Calculated properties

With CHGNet 0.3.0 (machine-learned potential), we obtain for NaCl-type SrS a unit cell volume of 223.4 Å³ and a number of formula units Z of 4. Calculations on Sn3GeO8 (space group C2/m, monoclinic) with rigid-ion Morse (force field) yield a cell volume V of 270.7 Å³ and a number of atoms in the cell of 24. With r2SCAN, we obtain for La3Pd4P4 (space group Immm, orthorhombic) a conventional cell volume (22 atoms) of 430.8 Å³. Calculations on La2ZnCd (space group Pmm2, orthorhombic) with r2SCAN yield a cell volume of 111.1 Å³ and a number of formula units Z of 1. With PET-MAD-S 1.6 (machine-learned potential), we obtain for MoPt2Ag (space group P4/mmm, tetragonal) a cell volume (4 atoms) of 62.73 Å³ and a volume per atom of 15.68 Å³. With rSCAN, we obtain for Rb2LuAgCl6 (space group Fm-3m) a cell volume V (40 atoms) of 1164 Å³. With r2SCAN, we obtain for half-Heusler TiCoSb (space group F-43m) a volume of the unit cell of 200.5 Å³ and a number of atoms in the cell of 12. Calculations on PbGe2Se2S (space group Cc) with r²SCAN+rVV10 yield a conventional cell volume of 594.5 Å³, a number of formula units Z of 4 and a volume per atom of 24.77 Å³.